DFT results

formula, symmetry, system, theory, surface energy [J/m2]
Na2ScO6I(11-20) surface, "R-3, rhombohedral", film thickness 5.5 Å, r2SCAN+D3(BJ), 1.48